Computed values

Br6HfRb2 (space group P63mc, hexagonal) by r2SCAN+rVV10 -> D_calc 4.69 g/cc, ΔE vs. competing phases 8 meV/atom, cohesive energy 3.77 eV/atom
HHgSbSr (space group P3m1, trigonal) by DFT-r2SCAN -> D_calc 7.10 g/cc, cohesive energy 2.35 eV/atom